GdYO2(OH)2 (Pm) was studied in r2SCAN meta-GGA, where its formation energy relative to the convex hull equals 1 meV/atom, its cohesive energy equals 5.84 eV/atom and its calculated density equals 5.72 g/cm³.